- Zn2P2S6 [C2/m]: r2SCAN+rVV10 unit cell volume (Z = 2) 395.8 Å³
- WC-type molybdenum monocarbide: vdW-DF-C09 unit cell volume 20.52 Å³, number of formula units Z 1
- rhombohedral Bi<sub>3</sub>SbTe<sub>6</sub> [R3m]: PET-OMat-S+D3(BJ) (machine-learned potential) unit cell volume (hexagonal axes) 1002 Å³, number of atoms in the cell 30, volume per atom 33.38 Å³
- cubic cadmium(II) selenide (CdSe) [Fm-3m]: PET-OMat-S (machine-learned potential) unit cell volume 189.9 Å³, number of formula units Z 4
- Pt4Al3GaGe4 [P-43m]: r2SCAN unit cell volume 209.5 Å³, number of atoms in the cell 12
- monoclinic Hf<sub>3</sub>Co<sub>2</sub>Pd<sub>2</sub>As<sub>4</sub> (hafnium cobalt palladium arsenide) [Pm]: r2SCAN unit cell volume 184.2 Å³, number of formula units Z 1
- monoclinic CsBeAs (cesium beryllium arsenide) [C2/m]: PBEsol unit cell volume 335.3 Å³, number of atoms in the cell 12
- L12 scandium trialuminide: r2SCAN+D3 unit cell volume 67.00 Å³, number of atoms in the cell 4
- monoclinic KAgCrF<sub>6</sub> (potassium silver chromium fluoride) [P2/m]: r2SCAN+U unit cell volume 139.5 Å³, number of formula units Z 1, volume per atom 15.50 Å³
- AuAgI2 [R3m]: PBEsol unit cell volume (hexagonal axes, 12 atoms) 400.9 Å³
- orthorhombic CdMgZn<sub>2</sub>Se<sub>2</sub>Te<sub>2</sub> [Cmm2]: r2SCAN unit cell volume 450.2 Å³, number of atoms in the cell 16, volume per atom 28.14 Å³
- antifluorite dimagnesium germanide [Fm-3m]: LDA unit cell volume (12 atoms) 248.1 Å³, volume per atom 20.68 Å³
- CdSiN2 [R3m]: PET-OMAD-S (machine-learned potential) unit cell volume (hexagonal axes, 12 atoms) 144.6 Å³
- cubic NbMnFeSn intermetallic [F-43m]: optPBE-vdW unit cell volume 233.7 Å³, number of atoms in the cell 16, volume per atom 14.60 Å³
- tetragonal Ti<sub>7</sub>Au intermetallic [P4/mmm]: GFN1-xTB (tight binding) unit cell volume 137.0 Å³, number of formula units Z 1
- orthorhombic BaCaAu<sub>4</sub>Si<sub>4</sub> (barium calcium gold silicide) [Cmmm]: PBEsol unit cell volume (20 atoms) 392.0 Å³
- tetragonal Er<sub>2</sub>Co<sub>3</sub>CrGe<sub>4</sub> (erbium cobalt chromium germanide) [P-4m2]: PBE unit cell volume (10 atoms) 160.9 Å³
- SnGeSi2O8 [Pm]: PBEsol unit cell volume 111.8 Å³, number of formula units Z 1
- trigonal WZr<sub>7</sub>N<sub>8</sub> (tungsten zirconium nitride) [P-3m1]: PBEsol unit cell volume 190.7 Å³, number of formula units Z 1, volume per atom 11.92 Å³
- orthorhombic Si<sub>2</sub>GeO<sub>6</sub> [C222]: PBEsol unit cell volume (18 atoms) 267.5 Å³
- Li3ZrB4H [P-6m2]: r2SCAN unit cell volume (Z = 1) 100.8 Å³
- hexagonal Li<sub>32</sub>Ta<sub>31</sub>SbO<sub>64</sub> [P-6m2]: r2SCAN unit cell volume (Z = 1) 1224 Å³
- TiAl6 [C2/m]: r2SCAN unit cell volume 226.3 Å³, number of formula units Z 2
- cubic Si<sub>5</sub>Ge<sub>3</sub> [P-43m]: Tersoff (force field) unit cell volume (8 atoms) 167.6 Å³
- orthorhombic Nb<sub>3</sub>VSn<sub>2</sub> intermetallic [Amm2]: SCAN+rVV10 unit cell volume (12 atoms) 217.1 Å³
- hexagonal SiSn [P6<sub>3</sub>mc]: GFN1-xTB (tight binding) unit cell volume 109.9 Å³, number of atoms in the cell 4
- orthorhombic molybdenum digermanide: PBEsol unit cell volume (Z = 4) 185.6 Å³
- D019 Ti<sub>3</sub>Ga [P6<sub>3</sub>/mmc]: PBEsol unit cell volume (8 atoms) 125.3 Å³
- tetragonal GeSiO<sub>4</sub> [P-42<sub>1</sub>m]: PET-OMAD-S (machine-learned potential) unit cell volume 103.3 Å³, number of formula units Z 2
- monoclinic Ag<sub>2</sub>CuPtO<sub>4</sub> (silver copper platinum oxide) [P2/m]: r2SCAN unit cell volume 105.1 Å³, number of atoms in the cell 8
- orthorhombic CoPtPdMn intermetallic [Pmmm]: PBE (remark: not the ground state) unit cell volume 56.08 Å³, number of atoms in the cell 4
- InGaAl2P2Sb2 [P2]: PET-MAD-S 1.6 (machine-learned potential) unit cell volume 206.8 Å³, number of formula units Z 1